{"formula": "monoclinic Br₂Ga", "sg": "#12", "xc": "rev-vdW-DF2", "cell volume [Å³]": 385.7, "number of atoms in the cell": 12, "volume per atom [Å³]": 32.14}
{"formula": "tetragonal GeTaTi", "sg": "#139", "xc": "HSE12s", "cell volume (12 atoms) [Å³]": 202.8}
{"formula": "tetragonal MgNOSc", "sg": "#123", "xc": "HSEsol", "cell volume (Z = 1) [Å³]": 41.42}
{"formula": "Li2CuAsO4", "sg": "Pmn21", "xc": "DFT (PBEsol)", "cell volume [Å³]": 173.8, "number of atoms in the cell": 16, "volume per atom [Å³]": 10.86}